Computed values

According to DFT-r2SCAN, ErMn6Sn6 (No. 191) (remark: 4f moments left out) has a d ln M/d ln V of 0.91 and a K of 63.7 GPa.
According to DFT-r2SCAN, TaCoRh2 (P4/mmm) has a d ln M/d ln V of 1.33 and a K of 247 GPa.
At the DFT-r2SCAN level, YbS2 (No. 2) shows a d ln M/d ln V of 0.36 and a K of 63.7 GPa.
According to DFT-r2SCAN, La2Co2Cu (No. 71) has a d ln M/d ln V of 1.53 and a K of 71.1 GPa.
According to DFT-r2SCAN, ε-Fe2N (P-31m) has a d ln M/d ln V of 0.91 and a K of 169 GPa. Experiment gives Fe2N (ζ, Pbcn) a bulk modulus of 162 GPa.
At the DFT-r2SCAN level, Sr4Rh3Zn (Pmm2) shows a d ln M/d ln V of 1.17 and a K of 40.0 GPa.
According to DFT-r2SCAN, YMn2C2 (No. 70) has a d ln M/d ln V of 3.60 and a K of 134 GPa.
According to DFT-r2SCAN, BaMg3Pt (No. 221) has a d ln M/d ln V of 0.62 and a K of 45.2 GPa.
According to DFT-r2SCAN, TiCoIn (No. 189) has a d ln M/d ln V of 2.58 and a K of 129 GPa.
According to DFT-r2SCAN, MoCo3Ni4 (No. 139) has a d ln M/d ln V of 1.15 and a K of 219 GPa.
According to DFT-r2SCAN, Mn6Ga29 (No. 2) has a d ln M/d ln V of 4.49 and a K of 76.8 GPa.
According to DFT-r2SCAN, Sc2FeAg (P4/mmm) has a d ln M/d ln V of 1.91 and a K of 75.9 GPa.
At the DFT-r2SCAN level, GdCuGa3 (I4mm) shows a d ln M/d ln V of 0.04 and a K of 93.1 GPa.
At the DFT-r2SCAN level, Ti3Zn3C (No. 227) shows a d ln M/d ln V of 5.58 and a K of 140 GPa.
At the DFT-r2SCAN level, EuCrO4 (No. 141) shows a d ln M/d ln V of -0.01 and a K of 89.4 GPa.
At the DFT-r2SCAN level, MnPd4CuGa2 (No. 123) shows a d ln M/d ln V of 0.32 and a K of 162 GPa.